Calculated properties

At the r2SCAN level, an InNi4Nd4(010) slab (Immm) (NM calculation) shows a work function of 2.5 eV.

According to PBEsol, the (001) surface of Sr2IrN2 (I4/mmm) (6.2 Å film) has a work function of 1.6 eV.

According to r2SCAN, a Sn3HgSbAs(100) slab (P2_1/m) (8.7-Å-thick slab) has a work function of 4.2 eV.

According to r2SCAN, a ScGeSe(101) slab (P4/nmm) (outermost layer Se, subsurface Ge) has a work function of 4.7 eV.

At the r2SCAN level, a Sn4Sr(010) slab (Cmcm) (outermost layer 2 Sn, subsurface Sr) shows a work function of 4.1 eV.

According to LDA, a CdCN2(10-10) slab (R-3m) (4.1-Å-thick slab) has a work function of 5.5 eV.

According to r2SCAN, a NiCo3Y2(0001) slab (R-3m) (outermost layer half a layer of Ni, subsurface Y) has a work function of 2.9 eV.

At the r2SCAN level, a Fe2LaGe2(001) slab (I4/mmm) (outermost layer Ge, subsurface 2 Fe) shows a work function of 4.6 eV.

At the r2SCAN level, a PdY2(100) slab (Pnma) (outermost layer Y, subsurface Pd) shows a work function of 2.8 eV.

According to HSE06, the (10-10) surface of CaPt2 (P63/mmc) (4.6 Å film) (remark: doubtful) has a work function of 3.2 eV.

According to r2SCAN, a PtBiCa2O6(001) slab (P2_1/c) (outermost layer 2 O, subsurface BiPt) has a work function of 5.2 eV.

At the r2SCAN level, an IrMnLaSi2(001) slab (I-4m2) (outermost layer half a layer of La, subsurface Si) shows a work function of 1.9 eV.

According to r2SCAN, the (100) surface of Y2RhAl4Ge2 (I4/mmm) (4.2 Å film) has a work function of 3.9 eV.

At the HSE06 level, an AlAuTi(100) slab (I4mm) (8.8-Å-thick slab) shows a work function of 3.7 eV.

According to HSE06, the (001) surface of TaRh (Pmma) (14.3 Å film) has a work function of 4.6 eV.

At the r2SCAN level, an Al2SrGe2(10-12) slab (P-3m1) shows a work function of 2.8 eV.

According to r2SCAN, a FeMn4ZnN6(101) slab (C2/m) has a work function of 4.1 eV.

According to r2SCAN, an Al3NiY3Si2(10-10) slab (P-62m) (NM calculation) has a work function of 3.0 eV.

At the r2SCAN level, a Sc3CaO4(01-15) slab (R-3m) shows a work function of 3.1 eV.

According to r2SCAN, the (001) surface of LaMg4Co (Pmma) (ending in Mg over 2 Mg) has a work function of 3.7 eV.

According to r2SCAN, a NiLiH3(110) slab (Pm-3m) (outermost layer 2 H, subsurface LiNiH) has a work function of 4.8 eV.

According to r2SCAN, a SrN2(101) slab (I4/mmm) (outermost layer half a layer of Sr, subsurface N) has a work function of 2.5 eV.

At the r2SCAN level, the (10-11) surface of Sc4Ir2Cu (R-3m) (ending in Sc over Ir, Sc and Cu) shows a work function of 3.0 eV.

At the PBEsol level, an Y3Ge2(100) slab (P4/mbm) (7.5-Å-thick slab) shows a work function of 3.1 eV.